Simulation summary

1. InAlNSb [P3m1], neutral Sb-on-In antisite (3-fold site), 32-atom cell: PBEsol density of states within about 0.4 eV of the Fermi level 0.228 states/eV per atom